[r²SCAN] Nb2PdPt3 (space group Pmm2): states at the Fermi level = 0.57 per eV per atom
[r²SCAN] B2 CoHf (space group Pm3̄m, No. 221): colour CIELAB (L*) = 71, colour CIELAB (a*) = 1, colour CIELAB (b*) = -6, colour CIELAB (C*) = 6